{"compound": "LaCoZn3", "space_group": "Pm-3m", "system": "at 5 GPa", "method": "PBEsol+DMFT", "highest long-lived on-site d-electron moment in the paramagnetic (PM) phase [Bohr magnetons]": 0.247, "maximum short-time (τ = 0) d-shell moment [Bohr magnetons]": 1.307, "mass enhancement m*/m": 1.250}
{"compound": "Cu5Na2Si4O14", "space_group": "P-1, triclinic", "method": "r2SCAN+U", "electric field gradient Vzz at Na [×10²¹ V/m²]": 1.08, "ηQ(Na)": 0.88, "absolute value of the nuclear quadrupole coupling constant of sodium [MHz]": 2.72, "highest nuclear quadrupole resonance frequency of sodium [MHz]": 1.53}
{"compound": "BiFeO3", "space_group": "Pm", "method": "DFT-HSE06", "computed minimum direct band gap [eV]": 3.50, "density [g/cc]": 7.62, "energy relative to competing phases [meV atom⁻¹]": 15, "lab value": "BiFeO3 (phase not stated): density 8.38 g/cm³ (ceramic, X-ray density, nominal composition, minor impurity phases present, X-ray diffraction)"}
{"compound": "junction between Hg0.125Cd0.3125Mg0.5625S0.75Te0.25 and InP (substrate: InP(110))", "method": "HSE06 with spin–orbit coupling", "valence band step from the second layer to the first layer [eV]": -0.485, "computed bandgap of the first layer [eV]": 1.962, "computed bandgap of the second layer [eV]": 1.384}
{"compound": "NbTiBi3O9", "space_group": "P2_1, monoclinic", "method": "DFT-r2SCAN", "elastic modulus c46 [GPa]": 1.9}
{"compound": "alpha-AlKH4", "method": "DFT-r2SCAN", "average Bader volume per K atom [Å^3]": 21.8, "average Bader volume per Al atom [Å^3]": 6.1, "average Bader volume per H atom [Å^3]": 15.8}
{"compound": "Ni7B3(10-11) slab", "space_group": "P6_3mc, hexagonal", "system": "3 Ni termination above Ni", "method": "DFT-r2SCAN", "E_vac − EF [eV]": 4.65}
{"compound": "HfI4", "space_group": "C2/c, monoclinic", "system": "I-site Te, Wyck. 8f, x/a = 0.17, y/b = 0.12, z/c = 0.37", "method": "DFT-HSE06", "donor level (+1/0) above Ev [eV]": 0.89, "donor level (+1/0) below Ec [eV]": 1.98, "acceptor level (0/-1) above Ev [eV]": 1.28, "acceptor level (0/-1) below Ec [eV]": 1.59}
{"compound": "NiPdSi", "space_group": "P-62m", "method": "PBEsol+DMFT at 600 K with a fixed double counting, paramagnetic", "paramagnetic DMFT band gap [eV]": 0.0, "mass renormalisation factor within DMFT": 1.09, "electronic specific heat coefficient γ per formula unit from dynamical mean-field theory [mJ/(mol K²)]": 1.9, "largest unscreened (instantaneous) local moment along one axis within DMFT [Bohr magnetons]": 0.94, "maximum single-axis long-lived local moment of the paramagnetic phase from DMFT [Bohr magnetons]": 0.00}
{"compound": "NbWCo3", "space_group": "Cc", "method": "DFT-PBEsol", "ΔHf [eV/atom]": -0.07}
{"compound": "InRbI2", "space_group": "C2/c, monoclinic", "method": "DFT-r2SCAN", "ΔHf [eV/atom]": -1.23}
{"compound": "HfSiC2", "space_group": "R3m, rhombohedral", "system": "+2.25% [0001] uniaxial strain", "method": "DFT-r2SCAN", "onset of the high-absorption region (α ≥ 10/μm) [eV]": 2.006, "589 nm reflectivity [%]": 35.49, "589 nm refractive index": 3.844, "k at 589 nm": 0.609, "193 nm refractive index": 2.676, "k at 193 nm": 2.067}